Computed values

compound  symmetry  functional  remark  excess enthalpy over a mechanical mixture of Fm-3m Li2S and Fm-3m Li2O [meV/atom]
Li4SO  P4/mmm  WC  doubtful: it includes the strain energy of another functional's geometry  124.3